Simulation summary

According to r2SCAN+rVV10, titanium diselenide (0001) deposited on cubic cadmium sulfide (100), fit 2 (remark: this method failed a lab check: work of separation) has a work of separation of 0.333 J/m^2.

According to PBEsol+DMFT at 600 K with a fixed double counting, paramagnetic, Pt$_2$NiIn (#123) has an E$_g$ (DMFT, paramagnetic) of 0.0 eV, an effective mass enhancement from dynamical mean-field theory of 1.50, a DMFT Sommerfeld coefficient per mole of formula units of 13.5 mJ/(mol K²), a largest instantaneous local magnetic moment along one axis from DMFT of 1.02 μB and a largest long-lived local moment along one axis in paramagnetic DMFT of 0.30 μB.